DFT results

At the DFT-PBEsol level, NiAg4 [I4/mmm] shows a volume of the unit cell of 153.2 Å³ and a number of formula units Z of 2.

At the DFT (r2SCAN) level, Ba2Sr3Ta2Nb2O15 [P3m1] shows a unit cell volume of 330.4 Å³, a number of atoms in the cell of 24 and a volume per atom of 13.77 Å³.

At the r²SCAN+rVV10 level, KSc3Te4 [P-3m1] shows a conventional cell volume (Z = 1) of 230.6 Å³.

At the DFT (LDA) level, Au5InF8 [R-3m] shows a unit-cell volume (hexagonal axes) of 597.1 Å³ and a number of formula units Z of 3.